Calculated properties

PET-OMat-S (machine-learned potential) predicts that Al2In2Sc4ON7 (Cm, monoclinic) (middle pair) has an energy of the pair relative to the two isolated defects of 0.554 eV.